Computed values

Q: What does r2SCAN+rVV10 give for triclinic C14H18N2O in #2?
A: The formation energy is -0.12 eV per atom.